| formula | theory | remark | calculated band gap (tail states included) [eV] |
|---|---|---|---|
| a-Mg₀.₄₉Si₀.₄₅Ti₀.₀₆O₀.₉₃₆N₀.₃₈₂ | HSE06 | a learned potential made the glass | 4.000 |